First-principles data

PBEsol+DMFT run on VNbWRu3 (P4mm), on the lattice of TaNbWRu3 finished: electronic heat capacity coefficient γ = 14.148 mJ/(mol K²)
PBEsol+DMFT run on TiFe2Si (Fm-3m), (110) face, 9.9 Å film finished: electronic heat capacity coefficient γ = 11.192 mJ/(mol K²)
PBEsol+DMFT run on HfIrNi (Cmcm) finished: electronic heat capacity coefficient γ = 6.402 mJ/(mol K²)
PBEsol+DMFT run on V3Mo3Sb2 (R32) finished: electronic heat capacity coefficient γ = 15.856 mJ/(mol K²)
PBEsol+DMFT run on MgZrNi2 (Fm-3m) finished: electronic heat capacity coefficient γ = 7.564 mJ/(mol K²)
PBEsol+DMFT run on MoZn2Al (P4/mmm) finished: electronic heat capacity coefficient γ = 7.804 mJ/(mol K²)
PBEsol+DMFT run on Ti3Sn (Pm-3m), +0.8% biaxial strain in the (001) plane finished: electronic heat capacity coefficient γ = 17.908 mJ/(mol K²)
PBEsol+DMFT run on A15 Mo3Ge (Pm-3n) finished: electronic heat capacity coefficient γ = 5.392 mJ/(mol K²)